Calculated properties

[r²SCAN+SOC] BNa2O3Rb (space group No. 59), p-type conduction: Seebeck coefficient at 600 K (doping 1e+18 per cm³) = 752 μV/K, Seebeck coefficient at 600 K (doping 1e+19 per cm³) = 554 μV/K, Seebeck coefficient at 600 K (doping 1e+20 per cm³) = 357 μV/K, Seebeck coefficient at 600 K (doping 1e+21 per cm³) = 172 μV/K
[HSE06+SOC] BK2LiO3 (space group No. 5), conduction electrons: Seebeck coefficient at 600 K (doping 1e+18 per cm³) = -503 μV/K, Seebeck coefficient at 600 K (doping 1e+19 per cm³) = -307 μV/K, Seebeck coefficient at 600 K (doping 1e+20 per cm³) = -131 μV/K
[HSE06+SOC] HgCdSeS (space group R3m), electrons: Seebeck coefficient at 600 K (doping 1e+18 per cm³) = -262 μV/K, Seebeck coefficient at 600 K (doping 1e+19 per cm³) = -106 μV/K
[r²SCAN+SOC] Ti2TlC (space group P63/mmc), electrons (remark: The undoped crystal's own electrons and holes change the coefficient by 10 μV/K or more up to 10²¹ per cm³ at 300 K, up to 10²¹ at 600 K and up to 10²¹ at 900 K, and the second set's often at heavier doping and lower temperature too. Those values, of which some even have their sign reversed, hang on the overlap, and on giving electrons and holes the same relaxation time. r2SCAN can close a real gap. HSE06 gives these bands no gap): Seebeck coefficient at 600 K (doping 1e+18 per cm³) = 21 μV/K, Seebeck coefficient at 600 K (doping 1e+19 per cm³) = 21 μV/K, Seebeck coefficient at 600 K (doping 1e+20 per cm³) = 20 μV/K, Seebeck coefficient at 600 K (doping 1e+21 per cm³) = 19 μV/K
[HSE06+SOC] ordered HfSe1.5S1.5 (space group No. 6), p-type conduction: Seebeck coefficient at 600 K (doping 1e+18 per cm³) = 556 μV/K, Seebeck coefficient at 600 K (doping 1e+19 per cm³) = 359 μV/K, Seebeck coefficient at 600 K (doping 1e+20 per cm³) = 169 μV/K, Seebeck coefficient at 600 K (doping 1e+21 per cm³) = 45 μV/K
[r²SCAN+SOC] As4GeSiZn2 (space group No. 82), conduction electrons (remark: The undoped crystal's own electrons and holes change the coefficient by 10 μV/K or more up to 10¹⁸ per cm³ at 900 K, and the second set's often at heavier doping and lower temperature too. Those values hang on the gap, and on giving electrons and holes the same relaxation time. r2SCAN usually makes a gap too narrow. HSE06 gives these bands a gap of 1.34 eV): Seebeck coefficient at 600 K (doping 1e+18 per cm³) = -465 μV/K, Seebeck coefficient at 600 K (doping 1e+19 per cm³) = -275 μV/K, Seebeck coefficient at 600 K (doping 1e+20 per cm³) = -133 μV/K, Seebeck coefficient at 600 K (doping 1e+21 per cm³) = -67 μV/K
[HSE06] DyIrSi3 (space group No. 107), conduction electrons: Seebeck coefficient at 600 K (doping 1e+18 per cm³) = 4 μV/K, Seebeck coefficient at 600 K (doping 1e+19 per cm³) = 4 μV/K, Seebeck coefficient at 600 K (doping 1e+20 per cm³) = 4 μV/K, Seebeck coefficient at 600 K (doping 1e+21 per cm³) = 4 μV/K
[r²SCAN+SOC] CaLaGaO4 (space group Pnma), holes (remark: The holes are so heavy that they may hop rather than move in bands, which the calculation assumes): Seebeck coefficient at 600 K (doping 1e+18 per cm³) = 797 μV/K, Seebeck coefficient at 600 K (doping 1e+19 per cm³) = 599 μV/K, Seebeck coefficient at 600 K (doping 1e+20 per cm³) = 401 μV/K, Seebeck coefficient at 600 K (doping 1e+21 per cm³) = 206 μV/K
[r²SCAN+SOC] sodium trichloromercurate (space group No. 62), conduction electrons: Seebeck coefficient at 600 K (doping 1e+18 per cm³) = -517 μV/K, Seebeck coefficient at 600 K (doping 1e+19 per cm³) = -321 μV/K, Seebeck coefficient at 600 K (doping 1e+20 per cm³) = -140 μV/K, Seebeck coefficient at 600 K (doping 1e+21 per cm³) = -34 μV/K
[r²SCAN+SOC] Ca2HNaO9Si3 (space group No. 2), conduction electrons: Seebeck coefficient at 600 K (doping 1e+18 per cm³) = -489 μV/K, Seebeck coefficient at 600 K (doping 1e+19 per cm³) = -294 μV/K, Seebeck coefficient at 600 K (doping 1e+20 per cm³) = -120 μV/K
[HSE06+SOC] Na2CN2 (space group C2/m), holes: Seebeck coefficient at 600 K (doping 1e+18 per cm³) = 852 μV/K, Seebeck coefficient at 600 K (doping 1e+19 per cm³) = 654 μV/K, Seebeck coefficient at 600 K (doping 1e+20 per cm³) = 456 μV/K, Seebeck coefficient at 600 K (doping 1e+21 per cm³) = 266 μV/K
[r²SCAN+SOC] AuK5P2 (space group No. 194), conduction electrons (remark: The undoped crystal's own electrons and holes change the coefficient by 10 μV/K or more up to 10¹⁸ per cm³ at 900 K, and the second set's often at heavier doping and lower temperature too. Those values hang on the gap, and on giving electrons and holes the same relaxation time. r2SCAN usually makes a gap too narrow. HSE06 gives these bands a gap of 1.23 eV): Seebeck coefficient at 600 K (doping 1e+18 per cm³) = -450 μV/K, Seebeck coefficient at 600 K (doping 1e+19 per cm³) = -258 μV/K, Seebeck coefficient at 600 K (doping 1e+20 per cm³) = -105 μV/K
[r²SCAN+SOC] MgAgAs-type ErPdSb, p-type conduction (remark: The undoped crystal's own electrons and holes change the coefficient by 10 μV/K or more up to 10¹⁸ per cm³ at 300 K, up to 10¹⁹ at 600 K and up to 10²⁰ at 900 K, and the second set's often at heavier doping and lower temperature too. Those values hang on the gap, and on giving electrons and holes the same relaxation time. In the DFT code and without spin-orbit coupling, HSE06 gives these bands a gap of 0.43 eV): Seebeck coefficient at 600 K (doping 1e+18 per cm³) = 55 μV/K, Seebeck coefficient at 600 K (doping 1e+19 per cm³) = 152 μV/K, Seebeck coefficient at 600 K (doping 1e+20 per cm³) = 126 μV/K
[r²SCAN+SOC] rhombohedral dibismuth triselenide, p-type conduction (remark: The undoped crystal's own electrons and holes change the coefficient by 10 μV/K or more up to 10¹⁸ per cm³ at 300 K, up to 10¹⁹ at 600 K and up to 10²⁰ at 900 K, and the second set's often at heavier doping and lower temperature too. Those values, of which some even have their sign reversed, hang on the gap, and on giving electrons and holes the same relaxation time. r2SCAN usually makes a gap too narrow. HSE06 gives these bands a gap of 0.09 eV): Seebeck coefficient at 600 K (doping 1e+19 per cm³) = 161 μV/K, Seebeck coefficient at 600 K (doping 1e+20 per cm³) = 232 μV/K, Seebeck coefficient at 600 K (doping 1e+21 per cm³) = 98 μV/K
[HSE06+SOC] Mg2C3 (space group Pnnm), electrons: Seebeck coefficient at 600 K (doping 1e+18 per cm³) = -573 μV/K, Seebeck coefficient at 600 K (doping 1e+19 per cm³) = -376 μV/K, Seebeck coefficient at 600 K (doping 1e+20 per cm³) = -188 μV/K, Seebeck coefficient at 600 K (doping 1e+21 per cm³) = -56 μV/K
[HSE06+SOC] Mg5Si2O8F2 (space group P21/c), electrons: Seebeck coefficient at 600 K (doping 1e+18 per cm³) = -477 μV/K, Seebeck coefficient at 600 K (doping 1e+19 per cm³) = -282 μV/K, Seebeck coefficient at 600 K (doping 1e+20 per cm³) = -112 μV/K